Calculations on BaIn4Ge2Si [P4/mmm] with SG4 yield an average DOS within approximately ±0.2 eV of the Fermi level of 0.442 states/eV per atom. Calculations on CoRhSi4 [I422] with DFT (LDA) yield a cell volume per atom of 12.8 Å³/atom. With DFT (r2SCAN), we obtain for Zn2SnS4 [I-42m] an electron Fröhlich coupling constant of 0.635, an electron-polaron binding energy Eb of 23 meV, a polaronic electron mass of 0.31 m0, a valence-band Fröhlich constant of 1.16, a polaron binding energy Ep (holes) of 43 meV and an average longitudinal optical (LO) phonon energy of 37 meV. With r²SCAN + spin-orbit coupling, we obtain for hole carriers in Ge2Ta2O7 [Cmc2_1] a (PF/τ)_max (300 K) of 4.7 ×10¹⁰ W/(m K² s), a (PF/τ)_max (600 K) of 13 ×10¹⁰ W/(m K² s) and a (PF/τ)_max (900 K) of 19 ×10¹⁰ W/(m K² s). Calculations on La6Sb2Te3Se [C2/m] with r²SCAN+rVV10 yield a N(EF) with SOC of 0.46 per eV per atom. With DFT (r2SCAN), we obtain for FeCo5 [P-62m] (remark: without LO-TO splitting) a top zone-centre optical mode of 249 cm^-1. With DFT (r2SCAN), we obtain for SrIr2O5 [P-1] a cell volume per atom of 14.2 Å³/atom. Calculations on Al on Zr's site next to Ga on Hf's site in HfZrO4 [Pc] (an ordered alloy) with hybrid DFT (HSE06) yield a metastable (-1/-2) defect level above the top of the valence band of 1.10 eV and a metastable (-1/-2) defect level below the bottom of the conduction band of 4.48 eV. With hybrid DFT (HSE06), we obtain for the Ge_Zr defect in amorphous O66.67Zr33.33 (arithmetic mean over sites) (remark: this method failed its lab check; a learned potential made the glass) a (0/-1) defect level above the top of the valence band of 4.40 eV, a (0/-1) defect level below the bottom of the conduction band of 0.81 eV, a (-1/-2) defect level above the top of the valence band of 2.81 eV, a (-1/-2) defect level below the bottom of the conduction band of 2.40 eV, a (0/-2) defect level above the top of the valence band of 3.60 eV and a (0/-2) defect level below the bottom of the conduction band of 1.61 eV. Calculations on K4NaCuO2Se [P4/mmm] with r²SCAN+rVV10 yield an energy above the hull (EAH) of 32 meV per atom, an atomization energy per atom of 3.16 eV/atom and a ρ_calc of 2.57 g/cm^3. Calculations on CaRhAu [Imma] with DFT (r2SCAN) yield a width of the energy range where the principal components of Re ε differ in sign of 0.00 eV and a mean imaginary part of the interband dielectric function from 800 to 2500 nm of 40. Calculations on Ca2YBiO6 [R-3] with DFT (r2SCAN) yield an energy separation ΔE to the next valence band of 0.00 eV. Calculations on Zr8C2N3(001) surface [C2/m] (top layer a half layer of N, then Zr) with DFT (r2SCAN) yield an E_surf of 2.21 J/m^2. Calculations on V2Mo3 [R-3m] with hybrid DFT (HSE06) yield a min. optical phonon freq. at Γ (imag. as negative) of 215.1 cm^-1. Calculations on KBaTiF6 [C2/c] with r²SCAN+U yield a conduction-band effective mass at 7° from [10−1] of 46 m0. Calculations on Ba3Pt2Ag2Zn4 [P-3m1] with DFT (r2SCAN) yield a Pt–Zn nearest-neighbor distance of 2.59 Å, an Ag–Zn nearest-neighbor distance of 2.60 Å, a Ba–Zn nearest-neighbor distance of 3.42 Å and a Ba–Pt nearest-neighbor distance of 3.43 Å.